DFT results

| Formula | Space group | System | experimental value | Theory | Remark | Result |
|---|---|---|---|---|---|---|
| orthorhombic CuCoPtS₄ | Imma, #74 | - | - | GW (G0W0 from r2SCAN) | - | quasiparticle weight at valence top 0.71; quasiparticle weight at conduction bottom 0.74; computed band gap with spin-orbit coupling 1.00 eV |
| tetragonal Rb₅O₂Cl | I4/mcm, #140 | - | - | r2SCAN+rVV10 | - | field gradient Vzz (O) 1.79 ×10²¹ V/m²; field gradient's asymmetry (O) 0.73; quadrupole coupling size (O) 1.11 MHz; highest NQR line (O) 0.307 MHz; field gradient Vzz (Cl) -0.75 ×10²¹ V/m²; field gradient's asymmetry (Cl) 0.00 |
| triclinic K₃ZnF₆ | P1̄, #2 | (001) in-plane biaxial strain of -1.5% | - | HSE03 | doubtful: a missing or small moment may come from starting with too little spin, or none | density of states within about 0.2 eV of the Fermi level 0.605 states/eV per atom |
| SrMgAu4Al2 | R-3m | - | - | DFT (r2SCAN) | - | electrons per atom (filled shells, Au 5d) 9.7; band centre from the Fermi level (filled shells, Au 5d) -5.21 eV; electrons per atom (filled shells, Al 3p) 2.7; band centre from the Fermi level (filled shells, Al 3p) -3.55 eV |
| rock-salt barium oxide | Fm3̄m, #225 | (001) in-plane biaxial strain of -1% | unstrained BaO (NaCl type, Fm-3m): smallest direct gap 3.98 eV (single crystal, 2 K, direct gap at X point) | hybrid DFT (HSE06) | - | computed smallest direct gap 3.182 eV |
| hexagonal platinum(II) oxide | P6₃mc, #186 | - | PtO (phase not stated): band gap 1.3 eV (anodic passive film on the metal) | SCAN | - | computed band gap 0.00 eV |
| rhombohedral CaFe₂O(BO₃)₂ | R32, #155 | - | - | r2SCAN+U | - | computed band gap 3.34 eV |
| monoclinic Li₂BiSbSe₄ | P2/m, #10 | - | - | SCAN0 | - | computed band gap 1.99 eV |
| Li2B4O7 | I41cd | - | C11 126.7 GPa (single crystal), C12 0.5 GPa (single crystal), C13 33.5 GPa (tetragonal (4mm), single crystal) | revPBE | - | isotropic shear modulus 40.1 GPa; isotropic Young's modulus 90.7 GPa; isotropic Poisson's ratio 0.132; elastic constant C11 117 GPa; elastic constant C12 14.2 GPa; elastic constant C13 26.3 GPa |
| orthorhombic ordered Hg₀.₂₅Zn₀.₇₅Se | Pmn2₁, #31 | hydrogen interstitial (Hᵢ), Δμ at the growth limit of lowest defect ΔH_f | - | r2SCAN+rVV10 with HSE06 band edges | - | formation energy with Fermi level at valence band top (charge +1) 0.72 eV; formation energy with Fermi level at valence band top (charge -1) 3.63 eV |
| monoclinic MoAl₅ | C2/c, #15 | manganese incorporated on the aluminum sublattice (Mn_Al) (next to 9 Al and 3 Mo), on 1 of 30 sublattice sites | - | hybrid DFT (HSE06) | - | density of states within about 0.4 eV of the Fermi level 0.188 states/eV per atom; spin polarisation near the Fermi level -14.11 %; net spin moment of the cell 4.454 μB; largest spin moment on one atom 4.054 μB |
| Mg2Ag6Zn | P42/mnm | - | - | DFT (r2SCAN) | - | states at the Fermi level per eV per atom of its element (Ag 4d) 0.028; states at the Fermi level per eV per atom of its element (Zn 3d) 0.004 |